Calculated properties

formula & symmetry & case & functional & E$_{surf}$ [J/m^2] \\
\hline
Cs2LaF5 & Cmcm & (111) surface, another cut & DFT (r2SCAN) & 0.26 \\